Calculations on Er$_3$NiSi$_3$ [No. 12] with r2SCAN meta-GGA yield a zz component of the Ni electric-field-gradient tensor in its principal axis system of -2.57 ×10²¹ V/m², a η of the EFG at Ni of 0.65, an absolute value of the nuclear quadrupole coupling constant of nickel of 10.1 MHz and a highest zero-field quadrupole resonance frequency of the Ni nuclei of 5.37 MHz.
With r2SCAN meta-GGA, we obtain for H$_5$Na$_3$Zn [No. 140] a zz component of the Zn electric-field-gradient tensor in its principal axis system of -1.35 ×10²¹ V/m², a η of the EFG at Zn of 0.00, an absolute value of the nuclear quadrupole coupling constant of zinc of 3.98 MHz and a highest zero-field quadrupole resonance frequency of the Zn nuclei of 1.20 MHz.
Calculations on Ba2InAl [Amm2] with r2SCAN meta-GGA yield a zz component of the In electric-field-gradient tensor in its principal axis system of -5.15 ×10²¹ V/m², a η of the EFG at In of 0.14, an absolute value of the nuclear quadrupole coupling constant of indium of 96.2 MHz, a highest zero-field quadrupole resonance frequency of the In nuclei of 16.0 MHz, a zz component of the Al electric-field-gradient tensor in its principal axis system of -1.79 ×10²¹ V/m² and a η of the EFG at Al of 0.05.
Calculations on InRh$_2$Si [No. 123] with r2SCAN meta-GGA yield a zz component of the Rh electric-field-gradient tensor in its principal axis system of -1.15 ×10²¹ V/m², a η of the EFG at Rh of 0.00, a zz component of the In electric-field-gradient tensor in its principal axis system of -7.24 ×10²¹ V/m², a η of the EFG at In of 0.00, an absolute value of the nuclear quadrupole coupling constant of indium of 135 MHz and a highest zero-field quadrupole resonance frequency of the In nuclei of 22.5 MHz.
Calculations on C$_{12}$H$_{14}$Cl$_2$N$_2$Sn [No. 14] with r2SCAN+rVV10 yield a zz component of the N electric-field-gradient tensor in its principal axis system of -6.34 ×10²¹ V/m², a η of the EFG at N of 0.17, an absolute value of the nuclear quadrupole coupling constant of nitrogen of 3.14 MHz, a highest zero-field quadrupole resonance frequency of the N nuclei of 2.49 MHz, a zz component of the Sn electric-field-gradient tensor in its principal axis system of -52.0 ×10²¹ V/m² and a η of the EFG at Sn of 0.05.
With r2SCAN meta-GGA, we obtain for GaRh$_2$Sc$_2$ [No. 71] a zz component of the Sc electric-field-gradient tensor in its principal axis system of -2.84 ×10²¹ V/m², a η of the EFG at Sc of 0.15, an absolute value of the nuclear quadrupole coupling constant of scandium of 15.1 MHz, a highest zero-field quadrupole resonance frequency of the Sc nuclei of 3.23 MHz, a zz component of the Rh electric-field-gradient tensor in its principal axis system of -15.1 ×10²¹ V/m² and a η of the EFG at Rh of 0.94.
With r2SCAN+rVV10, we obtain for Ca$_2$GaTe$_5$Y [No. 36] a zz component of the Y electric-field-gradient tensor in its principal axis system of -1.09 ×10²¹ V/m², a η of the EFG at Y of 0.43, a zz component of the Ga electric-field-gradient tensor in its principal axis system of -3.78 ×10²¹ V/m², a η of the EFG at Ga of 0.56, an absolute value of the nuclear quadrupole coupling constant of gallium of 15.6 MHz and a highest zero-field quadrupole resonance frequency of the Ga nuclei of 8.21 MHz.
With r2SCAN meta-GGA, we obtain for AcLi$_3$S$_6$Y$_2$ [No. 12] a zz component of the Y electric-field-gradient tensor in its principal axis system of 0.92 ×10²¹ V/m², a η of the EFG at Y of 0.10, a zz component of the Ac electric-field-gradient tensor in its principal axis system of 13.4 ×10²¹ V/m² and a η of the EFG at Ac of 0.04.
With r2SCAN meta-GGA, we obtain for CoLa$_3$Sn$_3$ [No. 12] a zz component of the Co electric-field-gradient tensor in its principal axis system of -2.80 ×10²¹ V/m², a η of the EFG at Co of 0.90, an absolute value of the nuclear quadrupole coupling constant of cobalt of 28.5 MHz and a highest zero-field quadrupole resonance frequency of the Co nuclei of 5.56 MHz.
With r2SCAN+rVV10, we obtain for CrS$_3$Sn [No. 11] a zz component of the Cr electric-field-gradient tensor in its principal axis system of 0.56 ×10²¹ V/m², a η of the EFG at Cr of 0.69, an absolute value of the nuclear quadrupole coupling constant of chromium of 2.04 MHz, a highest zero-field quadrupole resonance frequency of the Cr nuclei of 1.10 MHz, a zz component of the Sn electric-field-gradient tensor in its principal axis system of -5.80 ×10²¹ V/m² and a η of the EFG at Sn of 0.60.
With r2SCAN meta-GGA, we obtain for GeN$_2$SnV$_4$ [No. 187] a zz component of the Sn electric-field-gradient tensor in its principal axis system of -28.4 ×10²¹ V/m², a η of the EFG at Sn of 0.00, a zz component of the Ge electric-field-gradient tensor in its principal axis system of -20.1 ×10²¹ V/m², a η of the EFG at Ge of 0.00, an absolute value of the nuclear quadrupole coupling constant of germanium of 95.1 MHz and a highest zero-field quadrupole resonance frequency of the Ge nuclei of 15.9 MHz.
Calculations on ZnZr$_4$ [No. 87] with r2SCAN meta-GGA yield a zz component of the Zr electric-field-gradient tensor in its principal axis system of 3.01 ×10²¹ V/m², a η of the EFG at Zr of 0.51, an absolute value of the nuclear quadrupole coupling constant of zirconium of 12.8 MHz, a highest zero-field quadrupole resonance frequency of the Zr nuclei of 3.67 MHz, a zz component of the Zn electric-field-gradient tensor in its principal axis system of 0.70 ×10²¹ V/m² and a η of the EFG at Zn of 0.00.
Calculations on AuPd$_3$Sn [No. 15] with r2SCAN meta-GGA yield a zz component of the Sn electric-field-gradient tensor in its principal axis system of -5.63 ×10²¹ V/m² and a η of the EFG at Sn of 0.98.
With r2SCAN+rVV10, we obtain for C$_{16}$H$_{20}$Br$_4$CdN$_6$O$_8$ [No. 2] a zz component of the Cd electric-field-gradient tensor in its principal axis system of 6.97 ×10²¹ V/m² and a η of the EFG at Cd of 0.42.
Calculations on Al$_2$GaRu$_3$ [No. 65] with r2SCAN meta-GGA yield a zz component of the Ga electric-field-gradient tensor in its principal axis system of 0.79 ×10²¹ V/m², a η of the EFG at Ga of 0.25, an absolute value of the nuclear quadrupole coupling constant of gallium of 3.25 MHz, a highest zero-field quadrupole resonance frequency of the Ga nuclei of 1.64 MHz, a zz component of the Al electric-field-gradient tensor in its principal axis system of -0.14 ×10²¹ V/m² and a η of the EFG at Al of 0.03.
Calculations on BrCl$_3$K$_2$Pd [No. 38] with r2SCAN+rVV10 yield a zz component of the K electric-field-gradient tensor in its principal axis system of 0.42 ×10²¹ V/m², a η of the EFG at K of 0.59, an absolute value of the nuclear quadrupole coupling constant of potassium of 0.614 MHz, a highest zero-field quadrupole resonance frequency of the K nuclei of 0.324 MHz, a zz component of the Br electric-field-gradient tensor in its principal axis system of 39.8 ×10²¹ V/m² and a η of the EFG at Br of 0.06.